Computed values

| Crystal | Space group | Case | Method | Result |
|---|---|---|---|---|
| PdCuRbTe5 | P2_1/m, #11 | temperature: 300, bands: hse06, carriers: electrons, doping: 19 | AMSET (r2SCAN's bands fitted to HSE06's, with spin-orbit coupling) | AMSET-predicted Seebeck coefficient α at 300 K for 10¹⁹ cm⁻³ electron doping -312 uV/K; peak n-type thermoelectric power factor S²σ at 300 K from AMSET 12.2 μW/(cm K²); zT_max (n-type, 300 K, assumed κ_lat) 0.31 |
| Zn3Al2Te6 | R3 | - | AMSET (r2SCAN's bands fitted to HSE06's, with spin-orbit coupling) | AMSET-predicted Seebeck coefficient α at 300 K for 10¹⁹ cm⁻³ electron doping -419 uV/K; polar optical phonon scattering rate of electrons in the pure crystal at 300 K 47.8 per ps; polar optical phonon (POP) fraction of intrinsic electron scattering at 300 K 84 % |